First-principles data

Pt5Cu6Ag (space group Cmmm) by DFT-r2SCAN -> energy above the convex hull 39 meV atom⁻¹, E_coh per atom 4.68 eV per atom, electronic density of states at the Fermi level N(EF) 0.49 per eV per atom, bare Sommerfeld coefficient 13.9 mJ/(mol K²), theoretical density 14.92 g/cm^3, ΔHf (incl. SOC) -0.112 eV per atom
As2C2Nb3V (space group P3m1) by DFT-r2SCAN -> energy above the convex hull 36 meV atom⁻¹, E_coh per atom 6.32 eV per atom, electronic density of states at the Fermi level N(EF) 0.40 per eV per atom, bare Sommerfeld coefficient 7.52 mJ/(mol K²), theoretical density 7.61 g/cm^3
Pd8GaGe2 (space group C2/m) by DFT-r2SCAN -> energy above the convex hull 29 meV atom⁻¹, E_coh per atom 4.41 eV per atom, electronic density of states at the Fermi level N(EF) 0.40 per eV per atom, bare Sommerfeld coefficient 10.3 mJ/(mol K²), theoretical density 10.69 g/cm^3
Y4PdBi (space group P21/m) by DFT-r2SCAN -> energy above the convex hull 62 meV atom⁻¹, E_coh per atom 4.46 eV per atom, electronic density of states at the Fermi level N(EF) 0.72 per eV per atom, bare Sommerfeld coefficient 10.20 mJ/(mol K²), theoretical density 6.49 g/cm^3, ΔHf (incl. SOC) -0.631 eV per atom
CGe12Y20 (space group P2/m) by DFT-r2SCAN -> energy above the convex hull 3 meV atom⁻¹, E_coh per atom 5.07 eV per atom, electronic density of states at the Fermi level N(EF) 0.49 per eV per atom, bare Sommerfeld coefficient 37.9 mJ/(mol K²), theoretical density 5.47 g/cm^3
CeH6IrLi (space group F-43m) by DFT-r2SCAN -> energy above the convex hull 35 meV atom⁻¹, E_coh per atom 3.51 eV per atom, electronic density of states at the Fermi level N(EF) 0.33 per eV per atom, bare Sommerfeld coefficient 7.11 mJ/(mol K²), theoretical density 6.16 g/cm^3, ΔHf (incl. SOC) -0.543 eV per atom
CCo2GeSnY2 (space group Cm) by DFT-r2SCAN -> energy above the convex hull 41 meV atom⁻¹, E_coh per atom 5.16 eV per atom, electronic density of states at the Fermi level N(EF) 0.46 per eV per atom, bare Sommerfeld coefficient 7.56 mJ/(mol K²), theoretical density 6.83 g/cm^3, ΔHf (incl. SOC) -0.521 eV per atom
Y2PdAg (space group P21/m) by DFT-r2SCAN -> energy above the convex hull 7 meV atom⁻¹, E_coh per atom 4.42 eV per atom, electronic density of states at the Fermi level N(EF) 0.54 per eV per atom, bare Sommerfeld coefficient 5.08 mJ/(mol K²), theoretical density 6.94 g/cm^3
Mo11W (space group Immm) by DFT-r2SCAN -> energy above the convex hull 1 meV atom⁻¹, E_coh per atom 5.83 eV per atom, electronic density of states at the Fermi level N(EF) 0.53 per eV per atom, bare Sommerfeld coefficient 14.9 mJ/(mol K²), theoretical density 10.96 g/cm^3, ΔHf (incl. SOC) 0.002 eV per atom
Mg2Zn15Zr2 (space group R-3m) by DFT-r2SCAN -> energy above the convex hull 48 meV atom⁻¹, E_coh per atom 2.11 eV per atom, electronic density of states at the Fermi level N(EF) 0.22 per eV per atom, bare Sommerfeld coefficient 10.1 mJ/(mol K²), theoretical density 6.95 g/cm^3
AsC2Hf4P (space group P-6m2) by DFT-r2SCAN -> energy above the convex hull 50 meV atom⁻¹, E_coh per atom 7.04 eV per atom, electronic density of states at the Fermi level N(EF) 0.41 per eV per atom, bare Sommerfeld coefficient 7.84 mJ/(mol K²), theoretical density 11.3 g/cm^3, ΔHf (incl. SOC) -1.168 eV per atom
CaSb9Sr11 (space group Iba2) by r2SCAN+rVV10 -> energy above the convex hull 13 meV atom⁻¹, E_coh per atom 3.57 eV per atom, electronic density of states at the Fermi level N(EF) 0.35 per eV per atom, bare Sommerfeld coefficient 17.0 mJ/(mol K²), theoretical density 4.77 g/cm^3, ΔHf (incl. SOC) -1.246 eV per atom
GaSn2 (space group C2/m) by DFT-r2SCAN -> energy above the convex hull 214 meV atom⁻¹, E_coh per atom 2.91 eV per atom, electronic density of states at the Fermi level N(EF) 0.49 per eV per atom, bare Sommerfeld coefficient 3.45 mJ/(mol K²), theoretical density 6.87 g/cm^3, ΔHf (incl. SOC) 0.218 eV per atom
Bi2Ca5Sb2 (space group Cmce) by r2SCAN+rVV10 -> energy above the convex hull 13 meV atom⁻¹, E_coh per atom 3.51 eV per atom, electronic density of states at the Fermi level N(EF) 0.22 per eV per atom, bare Sommerfeld coefficient 4.68 mJ/(mol K²), theoretical density 5.13 g/cm^3, ΔHf (incl. SOC) -1.085 eV per atom
ZrIr4Zn2Ga (space group P4/mmm) by DFT-r2SCAN -> energy above the convex hull 10 meV atom⁻¹, E_coh per atom 5.59 eV per atom, electronic density of states at the Fermi level N(EF) 0.18 per eV per atom, bare Sommerfeld coefficient 3.36 mJ/(mol K²), theoretical density 15.08 g/cm^3, ΔHf (incl. SOC) -0.566 eV per atom
Co3Mn4 (space group R-3) by DFT-r2SCAN -> energy above the convex hull 49 meV atom⁻¹, E_coh per atom 4.03 eV per atom, electronic density of states at the Fermi level N(EF) 0.56 per eV per atom, bare Sommerfeld coefficient 9.31 mJ/(mol K²), theoretical density 7.91 g/cm^3
CdHoNi4 (space group F-43m) by DFT-r2SCAN -> energy above the convex hull 0.0 meV atom⁻¹, electronic density of states at the Fermi level N(EF) 0.52 per eV per atom, bare Sommerfeld coefficient 7.32 mJ/(mol K²), theoretical density 10.18 g/cm^3, net moment of the non-4f electrons 0.60 μB per formula unit
HfN6Zr5 (space group C2/m) by DFT-r2SCAN -> energy above the convex hull 27 meV atom⁻¹, E_coh per atom 7.23 eV per atom, electronic density of states at the Fermi level N(EF) 0.31 per eV per atom, bare Sommerfeld coefficient 8.9 mJ/(mol K²), theoretical density 8.30 g/cm^3, ΔHf (incl. SOC) -1.930 eV per atom
AuPdY2 (space group P4/mmm) by DFT-r2SCAN -> energy above the convex hull 48 meV atom⁻¹, E_coh per atom 4.84 eV per atom, electronic density of states at the Fermi level N(EF) 0.65 per eV per atom, bare Sommerfeld coefficient 6.16 mJ/(mol K²), theoretical density 8.98 g/cm^3, ΔHf (incl. SOC) -0.910 eV per atom
Hf8Zr3 (space group R-3m) by DFT-r2SCAN -> energy above the convex hull 98 meV atom⁻¹, E_coh per atom 6.09 eV per atom, electronic density of states at the Fermi level N(EF) 1.37 per eV per atom, bare Sommerfeld coefficient 35.5 mJ/(mol K²), theoretical density 11.33 g/cm^3, ΔHf (incl. SOC) 0.084 eV per atom
Pt2Rh2Zn (space group C2/m) by DFT-r2SCAN -> energy above the convex hull 44 meV atom⁻¹, E_coh per atom 4.97 eV per atom, electronic density of states at the Fermi level N(EF) 0.86 per eV per atom, bare Sommerfeld coefficient 10.15 mJ/(mol K²), theoretical density 15.39 g/cm^3, ΔHf (incl. SOC) -0.225 eV per atom
CuAuSi (space group F-43m) by DFT-r2SCAN -> energy above the convex hull 73 meV atom⁻¹, E_coh per atom 3.96 eV per atom, electronic density of states at the Fermi level N(EF) 0.35 per eV per atom, bare Sommerfeld coefficient 2.49 mJ/(mol K²), theoretical density 10.11 g/cm^3, ΔHf (incl. SOC) 0.010 eV per atom
AgLa12Ni6 (space group Im-3) by DFT-r2SCAN -> energy above the convex hull 0.0 meV atom⁻¹, E_coh per atom 4.33 eV per atom, electronic density of states at the Fermi level N(EF) 0.94 per eV per atom, bare Sommerfeld coefficient 42.2 mJ/(mol K²), theoretical density 6.76 g/cm^3
AgBr6SbTl (space group P-31c) by r2SCAN+rVV10 -> energy above the convex hull 55 meV atom⁻¹, E_coh per atom 2.49 eV per atom, electronic density of states at the Fermi level N(EF) 0.49 per eV per atom, bare Sommerfeld coefficient 10.44 mJ/(mol K²), theoretical density 5.23 g/cm^3, ΔHf (incl. SOC) -0.561 eV per atom
SrSc4O6 (space group Cmcm) by DFT-r2SCAN -> energy above the convex hull 78 meV atom⁻¹, E_coh per atom 6.61 eV per atom, electronic density of states at the Fermi level N(EF) 0.33 per eV per atom, bare Sommerfeld coefficient 8.5 mJ/(mol K²), theoretical density 4.55 g/cm^3
ClMnO3Sr2 (space group P4/nmm) by r2SCAN+U -> energy above the convex hull 3 meV atom⁻¹, electronic density of states at the Fermi level N(EF) 0.12 per eV per atom, bare Sommerfeld coefficient 2.03 mJ/(mol K²), theoretical density 4.72 g/cm^3
Ag2SnSr5 (space group I4/mcm) by DFT-r2SCAN -> energy above the convex hull 25 meV atom⁻¹, E_coh per atom 2.65 eV per atom, electronic density of states at the Fermi level N(EF) 0.50 per eV per atom, bare Sommerfeld coefficient 9.52 mJ/(mol K²), theoretical density 4.43 g/cm^3, ΔHf (incl. SOC) -0.405 eV per atom
GeNa2P4Zn3 (space group Cm) by DFT-r2SCAN -> energy above the convex hull 47 meV atom⁻¹, E_coh per atom 2.80 eV per atom, electronic density of states at the Fermi level N(EF) 0.03 per eV per atom, bare Sommerfeld coefficient 0.8 mJ/(mol K²), theoretical density 3.71 g/cm^3
SeSn (space group Fmm2) by r2SCAN+rVV10 -> energy above the convex hull 68 meV atom⁻¹, E_coh per atom 3.49 eV per atom, electronic density of states at the Fermi level N(EF) 0.04 per eV per atom, bare Sommerfeld coefficient 0.20 mJ/(mol K²), theoretical density 5.71 g/cm^3, ΔHf (incl. SOC) -0.400 eV per atom [measured: SeSn (Pnma): cohesive energy = 619 kJ/mol, or 3.21 eV per atom (heats of formation), formation enthalpy = -88.6 kJ/mol; SeSn (orthorhombic, Pnma): density = 6.179 g/cm³ (300 K)]
SrRhAs (space group P213) by DFT-r2SCAN -> energy above the convex hull 0.0 meV atom⁻¹, E_coh per atom 4.37 eV per atom, electronic density of states at the Fermi level N(EF) 0.23 per eV per atom, bare Sommerfeld coefficient 1.59 mJ/(mol K²), theoretical density 6.34 g/cm^3
FSi3Sr5 (space group I4/mcm) by DFT-r2SCAN -> energy above the convex hull 7 meV atom⁻¹, E_coh per atom 3.76 eV per atom, electronic density of states at the Fermi level N(EF) 0.43 per eV per atom, bare Sommerfeld coefficient 9.18 mJ/(mol K²), theoretical density 3.51 g/cm^3
Cu6Si (space group R-3m) by DFT-r2SCAN -> energy above the convex hull 45 meV atom⁻¹, E_coh per atom 4.02 eV per atom, electronic density of states at the Fermi level N(EF) 0.27 per eV per atom, bare Sommerfeld coefficient 4.41 mJ/(mol K²), theoretical density 8.38 g/cm^3